the (100) tetragonal Li₂Se₄SnSr surface (I-42m) (slab thickness = 7.0 Å) was studied in DFT (r2SCAN), where its surface ionization energy equals 6.57 eV.
Within r²SCAN+U, the (110) orthorhombic chromium arsenate surface (Pnma) (outermost layer O (out of 3 O), subsurface 2 O (out of 3 O) and O, from the bulk band edges) is found to have a surface ionization energy of 7.51 eV.
Within HSE12s, Pb_{Sn} in a sheet of Pt₂Se₆Sn (1 out of 4) is found to have an ionization energy of 6.33 eV.
Within DFT (r2SCAN), the (0001) surface of BaZn(CO3)F2 (P63/m) (ending in ZnCO3 over F, from the bulk band edges) is found to have a surface ionization energy of 7.00 eV.
Within hybrid DFT (HSE06), the (010) monoclinic CdCu₂SeSnTe₃ surface (Cm) (outermost layer CdSnTeSe, subsurface Cu, from the bulk band edges) is found to have a surface ionization energy of 5.29 eV.
Within HSE06+D3(BJ), an ultrathin sheet of monoclinic S₁₀Sn₂Ti₂Zr (C2/m) (layer number N = 1) is found to have a surface ionization energy of 7.04 eV.
the (10-11) rhombohedral Ge₂SeTe surface (R-3m) (outermost layer half a plane of Se, subsurface Ge, from the bulk band edges) was studied in hybrid DFT (HSE06), where its surface ionization energy equals 4.51 eV.
the (110) cubic AlIrMgTi surface (F-43m) (outermost layer AlIrMgTi, subsurface AlIrMgTi, from the bulk band edges) was studied in hybrid DFT (HSE06), where its surface ionization energy equals 4.24 eV.
the (1-10) triclinic Cu₈O₂₃Sr₁₆ surface (P-1) (outermost layer Sr₈O₈, subsurface Cu₈O₇, from the bulk band edges) was studied in DFT (r2SCAN), where its surface ionization energy equals 2.31 eV.
Within DFT (r2SCAN), the (110) orthorhombic Ca₃Ga₄O₉ surface (Cmm2) (outermost layer half a plane of O, subsurface Ga, from the bulk band edges) is found to have a surface ionization energy of 6.81 eV.
The (0001) surface of ilmenite-type TiSnO3 (R-3) (ending in Sn over 3 O, from the bulk band edges) was studied in r²SCAN+rVV10, where its surface ionization energy equals 4.64 eV.
Within hybrid DFT (HSE06), the (001) surface of La5Ir2O12 (C2/m) (ending in half a plane of Ir over 2 O, from the bulk band edges) is found to have a surface ionization energy of 5.86 eV.
Within r²SCAN+U, the (100) monoclinic AgF₅Ni surface (C2/c) (outermost layer F, subsurface F and AgNiF, from the bulk band edges) is found to have a surface ionization energy of 8.52 eV.
the (100) monoclinic BaCoN₂Sr surface (C2/m) was studied in DFT (r2SCAN), where its surface ionization energy equals 1.94 eV.
Within hybrid DFT (HSE06), the (001) surface of IrP2 (P21/c) (ending in P over P and Ir, from the bulk band edges) is found to have a surface ionization energy of 5.59 eV.
the (010) orthorhombic AuKSe surface (Cmcm) (slab thickness = 16.3 Å) was studied in r²SCAN+D3(BJ), where its surface ionization energy equals 4.52 eV.
the (100) tetragonal Ca₄P₂Te surface (I-42d) (outermost layer half a plane of Te, subsurface 2 Ca, from the bulk band edges) was studied in r²SCAN+rVV10, where its surface ionization energy equals 4.27 eV.
A (11-20) film of InAl2NAs2 (about 8 Å thick (on the ordered crystal's own axes)) was studied in DFT (PBEsol), where its ionization energy equals 5.33 eV.
Within DFT (r2SCAN), the (111) cubic In₂O₄Tl surface (Fd-3m) is found to have a surface ionization energy of 5.33 eV.
Within DFT (r2SCAN), the (100) tetragonal AsFrNa₂S₄ surface (I-42m) (slab thickness = 3.6 Å) is found to have a surface ionization energy of 5.56 eV.
the (001) cubic lead polonide surface (Fm-3m) (slab thickness = 13.1 Å) was studied in HSE12s, where its surface ionization energy equals 4.72 eV.
Within DFT (r2SCAN), the (20-1) surface of NiV4S8 (C2/m) (ending in half a plane of Ni over S, 2 S, S and V, from the bulk band edges) is found to have a surface ionization energy of 5.44 eV.
Within hybrid DFT (HSE06), the (110) tetragonal Ca₆MoO₈ surface (I4/mmm) (outermost layer Ca₂MoO₄, subsurface O, from the bulk band edges) is found to have a surface ionization energy of 3.20 eV.
Within EV93, the (010) surface of AgCdInS3 (Cm) (4.1 Å film) is found to have a surface ionization energy of 5.27 eV.
the (10-11) rhombohedral potassium lutetium sulfide surface (R-3m) (outermost layer half a plane of K, subsurface S, from the bulk band edges) was studied in hybrid DFT (HSE06), where its surface ionization energy equals 4.95 eV.
the (100) orthorhombic AgO₂Rb surface (Cmcm) (slab thickness = 7.0 Å) was studied in hybrid DFT (HSE06), where its surface ionization energy equals 4.95 eV.
The (110) surface of Cs2AgGaCl6 (Fm-3m) (7.2 Å film) was studied in DFT (r2SCAN), where its surface ionization energy equals 6.74 eV.
Within r²SCAN+rVV10, the (31-2) monoclinic bismuth diselenide surface (C2/m) (outermost layer Se, subsurface Se, Se and Bi, from the bulk band edges) is found to have a surface ionization energy of 5.14 eV.
Within DFT (r2SCAN), the (010) orthorhombic Ba₂CaF₆ surface (Immm) (slab thickness = 8.9 Å) is found to have a surface ionization energy of 6.70 eV.
The (001) surface of Mg2SnSiP4 (I-4) (ending in half a plane of MgSn over 2 P, from the bulk band edges) was studied in hybrid DFT (HSE06), where its surface ionization energy equals 6.01 eV.
Within DFT (r2SCAN), the (110) surface of λ-Ta2O5 (Pbam) is found to have a surface ionization energy of 6.81 eV.
the (010) monoclinic Cu₂SeSnTe₃Zn surface (Cm) (slab thickness = 12.7 Å) was studied in hybrid DFT (HSE06), where its surface ionization energy equals 5.19 eV.